Calculated properties

| Formula | Space group | Method | Remark | Result |
|---|---|---|---|---|
| beta-LaSc3B4O12 | R32 | DFT-PBEsol | - | unit cell volume (hexagonal axes, 60 atoms) 661.8 Å³ |
| Cs2Y2PuS6 | C2/m | r²SCAN+rVV10 | - | unit cell volume (22 atoms) 681.1 Å³ |
| Ag3P | Pm-3m | DFT-PBEsol | - | unit cell volume (4 atoms) 105.1 Å³; volume per atom 26.27 Å³ |
| InS | C2/m | PET-OMAD-S+D3(BJ) (machine-learned potential) | - | unit cell volume (8 atoms) 197.4 Å³ |
| cubic CsPbF3 | - | DFT-r2SCAN | - | unit cell volume 112.8 Å³; number of atoms in the cell 5; volume per atom 22.57 Å³ |
| BaCdCu2O4 | Cmmm | MACE-MPA-0 (machine-learned potential) | - | unit cell volume 269.5 Å³; number of atoms in the cell 16 |
| La3Sc2S7 | Cm | DFT-r2SCAN | - | unit cell volume 562.1 Å³; number of formula units Z 2 |
| SrLaSi2 | Pmc21 | r²SCAN+SOC | - | unit cell volume (8 atoms) 212.1 Å³ |
| Al3InS6 | Cm | DFT-PBEsol | - | unit cell volume 501.9 Å³; number of formula units Z 2 |
| WMoTaC3 | P-6 | DFT-HSE06 | - | unit cell volume 63.47 Å³; number of formula units Z 1 |
| PtNi2 | I41/amd | DFT-r2SCAN | doubtful | unit cell volume 295.8 Å³; number of atoms in the cell 24 |
| La2RhPdB2N2 | P-4m2 | HSE12 | - | unit cell volume 112.3 Å³; number of atoms in the cell 8 |
| FrLiCuPo2 | I-4m2 | PET-MAD-S 1.6 (machine-learned potential) | doubtful: it relaxed to a cell whose proportions differ from the given one's by over 8% | unit cell volume 328.2 Å³; number of formula units Z 2; volume per atom 32.82 Å³ |
| Sn5Si7 | Cm | GFN1-xTB (tight binding) | - | unit cell volume (Z = 2) 623.3 Å³ |
| BaGaAlSe4 | P4/nbm | r²SCAN+rVV10 | - | unit cell volume 396.5 Å³; number of atoms in the cell 14 |
| CaNi2Pd2In6 | Amm2 | DFT-PBEsol | - | unit cell volume 425.3 Å³; number of formula units Z 2 |